{"formula": "ordered Hg0.5Cd0.5S2C2N2", "sg": "I-4", "observed": "density 3.25 g/cm³ (calculated from X-ray cell)", "xc": "r²SCAN", "mass density [g cm⁻³]": 3.16, "ΔE vs. competing phases [meV atom⁻¹]": 306, "cohesive energy (E_coh) [eV per atom]": 4.35}
{"formula": "Ag2CsICl2", "sg": "P21/m", "xc": "r2SCAN+rVV10", "mass density [g cm⁻³]": 4.86, "ΔE vs. competing phases [meV atom⁻¹]": 5, "cohesive energy (E_coh) [eV per atom]": 2.96}
{"formula": "CuLaTeSe", "sg": "P21/m", "xc": "r²SCAN", "mass density [g cm⁻³]": 6.22, "cohesive energy (E_coh) [eV per atom]": 4.50}
{"formula": "TlMg5", "sg": "Cm", "xc": "r²SCAN", "mass density [g cm⁻³]": 3.87, "ΔE vs. competing phases [meV atom⁻¹]": 34, "cohesive energy (E_coh) [eV per atom]": 1.77, "N(EF) [per eV per atom]": 0.35}
{"formula": "rhombohedral β-CuSCN", "observed": "CuSCN (phase not stated): density 2843 kg/m³, or 2.843 g/cm³ (298 K)", "xc": "r²SCAN", "mass density [g cm⁻³]": 2.98, "ΔE vs. competing phases [meV atom⁻¹]": 286, "cohesive energy (E_coh) [eV per atom]": 4.68}
{"formula": "KNbI3Br3", "sg": "R3m", "xc": "r2SCAN+rVV10", "mass density [g cm⁻³]": 3.90, "ΔE vs. competing phases [meV atom⁻¹]": 60, "cohesive energy (E_coh) [eV per atom]": 3.04}
{"formula": "AgI2", "sg": "R-3m", "xc": "r2SCAN+rVV10", "mass density [g cm⁻³]": 5.80, "cohesive energy (E_coh) [eV per atom]": 2.18}
{"formula": "Li3HgN", "sg": "Pm-3m", "xc": "r²SCAN", "mass density [g cm⁻³]": 5.91, "ΔE vs. competing phases [meV atom⁻¹]": 63, "cohesive energy (E_coh) [eV per atom]": 2.34, "N(EF) [per eV per atom]": 0.04}
{"formula": "SnNaN", "sg": "P63mc", "xc": "rev-vdW-DF2", "mass density [g cm⁻³]": 4.90, "ΔE vs. competing phases [meV atom⁻¹]": 4}
{"formula": "NaAlI4", "sg": "I41/a", "xc": "r2SCAN+rVV10", "mass density [g cm⁻³]": 3.70, "cohesive energy (E_coh) [eV per atom]": 2.75}
{"formula": "KZn4As3", "sg": "Cmcm", "xc": "r²SCAN", "mass density [g cm⁻³]": 4.82, "ΔE vs. competing phases [meV atom⁻¹]": 8, "cohesive energy (E_coh) [eV per atom]": 2.30}
{"formula": "HB3O5", "sg": "P21", "xc": "r²SCAN", "mass density [g cm⁻³]": 3.04, "cohesive energy (E_coh) [eV per atom]": 6.13}